First-principles data

SmMoO4Cl (space group C2/m); r2SCAN; isochoric specific heat at 298 K 0.399 J/(g K)
Co3Cu (space group R-3m); r2SCAN; nearest neighbours (Co–Co) 2.47 Å; nearest neighbours (Cu–Cu) 2.48 Å
Mg3WN4 (space group Pmn21); r2SCAN; mean longitudinal polar phonon 84 meV
BaCu2GeS4 (space group I222); PBEsol; density 4.413 g/cm³; mean distance to the nearest neighbour 2.311 Å; lattice constant a 6.157 Å; lattice constant b 7.151 Å; lattice constant c 7.953 Å; mean distance from the Cu site to its 5 nearest neighbours 2.591 Å; vs observed: BaCu2GeS4 (trigonal): density = 4.32 g/cm³ (experimental density)
Fe2(SO4)2(OH)2·7H2O (space group P1); r2SCAN+U+rVV10; shear modulus 17 GPa; Young's modulus 43 GPa
In2Tl2Al3Sb7 (space group R3m); TM; calculated band gap 0.00 eV
GaAl3N4 (space group P-4m2), (001) in-plane biaxial strain of -1.2%; PET-OMAD-S+D3(BJ) (machine-learned potential); energy relative to the unstrained cell 2.618 meV/atom; mean in-plane stress, positive in tension -3.377 GPa
V5Ru4Pt (space group P4/mmm); r2SCAN; calculated band gap with spin-orbit coupling 0.00 eV
Zr5ZnBi3 (space group P63/mcm); r2SCAN (remark: metallic, and in good metals electrons carry most of the heat); bulk over shear modulus 1.69; longitudinal sound speed 4.52 km/s; transverse sound speed 2.60 km/s; mean sound speed 2.89 km/s; Debye temperature 306 K; minimum lattice thermal conductivity 0.69 W/(m K)
CaCu2Zn3 (space group P6/mmm); r2SCAN; interband ε2 (0.5 eV) 103; interband ε2 (0.75 eV) 49; interband ε2 (1 eV) 24; interband ε2 (1.25 eV) 16; interband ε2 (1.5 eV) 9.8; interband ε2 (2 eV) 6.9
Fm-3m ThGe(100) on P4/mmm TiAl(001); r2SCAN+rVV10; work of separation 2.89 J/m²; shortest distance across 2.62 Å; contact potential -0.932 eV
Fe6AlSnC2 (space group P4/mmm), P4/mmm order with 67% unlike pairs; HSE06; calculated band gap 0.00 eV